DFT results

Crystal  Symmetry  Method  Remark  Total magnetic moment [μB/formula unit]
ZnCuMg  Imma, no. 74  r2SCAN  -  0.00
Mg3BN3 (magnesium boronitride)  Cmcm, no. 63  r2SCAN  -  0.00
CrSrTeO6  P312, no. 149  r2SCAN  -  0.00
W5Si6  I4/mmm, no. 139  r2SCAN  -  0.00
TaTl3S4  I-43m, no. 217  r2SCAN+rVV10  -  0.00
La3MoO7  Cmcm  r2SCAN+U  -  0.00
L12 FePt3  Pm-3m  WC  not the ground state  4.27
ZrSc2CoO6  Pna21, no. 33  r2SCAN+U  -  0.00
NiTe2 (nickel ditelluride)  Pa-3, no. 205  r2SCAN  -  0.00
RuBaGeO6  P312, no. 149  PBEsol  other calculations of this phase find no net moment  1.49
OsTaLiSi  F-43m, no. 216  PBE  -  0.00
BiGaZnTe  R3m, no. 160  r2SCAN+rVV10  -  0.00
Ga2Zn3CdAg2S8  P1, no. 1  r2SCAN+rVV10  -  0.00
Ga6Fe6Mn  Immm, no. 71  TM  -  15.31
NbTiLa2O3N3  R3, no. 146  r2SCANh  -  0.00
Ga5Co4Rh  P4/mmm, no. 123  HSE06  other calculations of this phase find no net moment  3.49
Ca8Nb7O32P  P1, no. 1  r2SCAN  -  0.00
Co7NiSi16  Fm-3m  r2SCAN  -  0.00
CoMnTi2  Fm-3m, no. 225  r2SCAN  -  0.00
Ba13GeO14  P21/m, no. 11  r2SCAN  -  0.00
AlGaScFeN4  Pc, no. 7  r2SCAN  -  0.00
Tb3Se4  I-43d, no. 220  r2SCAN  4f moments left out  0.00
TaDyBa2O6  I4/m, no. 87  r2SCAN  4f moments left out  0.00
Al2NiS4  C2/m, no. 12  HISS  -  0.00